Simulation summary

Within DFT-r2SCAN, Ni2GeSi (P21/m) is found to have a bulk modulus of 163 GPa.
FeSeTe (No. 31) was studied in PET-OMat-S (machine-learned potential), where its bulk modulus equals 114 GPa.
Within MACE-MPA-0 (machine-learned potential), Rb2CdGeO4 (I-4) is found to have a bulk modulus of 46 GPa.
PScY (No. 139) was studied in DFT-r2SCAN, where its bulk modulus equals 84 GPa.
Within DFT-r2SCAN, BeGe₂N₄Zn (No. 7) is found to have a bulk modulus of 195 GPa.
SrNi5P2 (Immm) was studied in DFT-r2SCAN, where its bulk modulus equals 123 GPa.
Within PET-OMat-S (machine-learned potential), Ca₂SSe₃TeZn₃ (No. 8) is found to have a bulk modulus of 37 GPa.
Ac₄GeSe₃ (No. 139) was studied in DFT-r2SCAN, where its bulk modulus equals 62 GPa.
Within DFT-r2SCAN, Hf₃N₂Zn (No. 194) is found to have a bulk modulus of 182 GPa.
CoCuSb₂ (No. 164) was studied in DFT-r2SCAN, where its bulk modulus equals 105 GPa.
Within r2SCAN+rVV10, C₆H₂KN₃O₇ (No. 11) is found to have a bulk modulus of 23 GPa.
Within DFT-PBEsol, ZnIrF6 (P-31c) is found to have a bulk modulus of 43 GPa.
Cr₃Zn (No. 223) was studied in DFT-r2SCAN, where its bulk modulus equals 92 GPa.
F₆RhTi (No. 2) was studied in r2SCAN+U, where its bulk modulus equals 25 GPa.
ZrTiZnGa (I-4m2) was studied in DFT-PBEsol, where its bulk modulus equals 121 GPa.
Within DFT-r2SCAN, Pd₆ScSn₂ (No. 189) is found to have a bulk modulus of 139 GPa.
Ca₄P₅Pd₅ (No. 63) was studied in DFT-r2SCAN, where its bulk modulus equals 100 GPa.
Within DFT-r2SCAN, FeRu5Sn6 (C2/m) is found to have a bulk modulus of 145 GPa.
Within DFT-r2SCAN, MgCdSnO4 (Imma) is found to have a bulk modulus of 142 GPa.
C₁₀H₁₆ClN (No. 4) was studied in r2SCAN+rVV10, where its bulk modulus equals 10 GPa.
Fe2OF4 (P21/c) was studied in r2SCAN+U, where its bulk modulus equals 83 GPa.
Within r2SCAN+rVV10, AsBiIn₂ (No. 122) is found to have a bulk modulus of 48 GPa.
Mg₂O₄V (No. 12) was studied in DFT-r2SCAN, where its bulk modulus equals 149 GPa.
hexagonal NiSe was studied in DFT-r2SCAN, where its bulk modulus equals 96 GPa.